Calculated properties

We ran r2SCAN meta-GGA on IrReTi₂ (Fm3̄m, no. 225) and found that its bulk modulus is 250 GPa.

When C₂H₁₄N₂Nd₂O₁₆S₄ (P2₁/c, no. 14) is calculated with r2SCAN+rVV10, the electron mass (along b) is 1.5 m_e, the electron mass (along c) is 2.1 m_e and the electron mass (along a) is 14 m_e.

When Cd₅Hg₅Te₂Se₂S₆ (I4̄, no. 82) is calculated with r2SCAN+rVV10, the volume is 28 Å³ per atom.

When In₂CuS₄ (Imma, no. 74) is calculated with r2SCAN meta-GGA, the energy above hull is 80 meV/atom, the cohesive energy is 3.49 eV/atom and the density is 4.67 g/cm³.

We ran r2SCAN meta-GGA on LaPuCd2Sb2O2 (P4mm) and found that its magnetic moment is 0.0 μB per atom.

We ran r2SCAN meta-GGA on wurtz-stannite ZnCu₂SiS₄ (remark: signs depend on the cell's orientation) and found that its piezoelectric strain coefficient (d15) is -1.6 pC/N, its piezoelectric strain coefficient (d24) is -1.8 pC/N, its piezoelectric strain coefficient (d31) is -0.8 pC/N, its piezoelectric strain coefficient (d32) is -1.2 pC/N and its piezoelectric strain coefficient (d33) is 1.8 pC/N.

When Pu₂CdK₃O₉ (Cm, no. 8) is calculated with r2SCAN+U, the electrons per atom (filled shells, Pu 5f) is 4.7, the band centre from the valence band top (filled shells, Pu 5f) is -2.42 eV, the electrons per atom (filled shells, O 2p) is 4.6 and the band centre from the valence band top (filled shells, O 2p) is -2.57 eV.

When TiFe12 (I4/mmm) is calculated with r2SCAN meta-GGA, the shear modulus is 68.6 GPa, the Young's modulus is 179 GPa, the Poisson ratio is 0.31, the density is 7.28 g/cm³, the hydrostatic bulk modulus is 155 GPa and the universal anisotropy index is 0.06.

When RuMn₃TiP₄ (Cmcm, no. 63) is calculated with r2SCAN+rVV10, the volume is 14 Å³ per atom.

We ran r2SCAN meta-GGA on the (112) surface of LiPt4CuZnAl (P4/mmm) (remark: on (112), with the saddle 0.19 eV below the gas) and found that its barrier to splitting gaseous H2O in r2SCAN is 0.00 eV.

We ran r2SCAN meta-GGA on a Co₂Y₂O₇(331) slab (Fd3̄m, no. 227) (remark: may be polar) and found that its surface energy is 1.3 J/m².

We ran r2SCAN with spin–orbit coupling on conduction electrons in SnAg₂TeS₂ (Cmc2₁, no. 36) (remark: The undoped crystal's own electrons and holes change the coefficient by 10 μV/K or more up to 10¹⁸ per cm³ at 900 K, and the second set's often at heavier doping and lower temperature too. Those values hang on the gap, and on giving electrons and holes the same relaxation time. r2SCAN usually makes a gap too narrow. HSE06 gives these bands a gap of 1.06 eV) and found that its highest power factor over relaxation time (300 K) is 1.2 ×10¹⁰ W/(m K² s), its highest power factor over relaxation time (600 K) is 5.5 ×10¹⁰ W/(m K² s) and its highest power factor over relaxation time (900 K) is 11 ×10¹⁰ W/(m K² s).